crystal	space group	theory	result
FrAlO2	Fd-3m	r2SCAN	calculated band gap Eg 4.88 eV
Pb3SnTeSSe2	C2/m	r2SCAN	calculated Eg (direct) 0.430 eV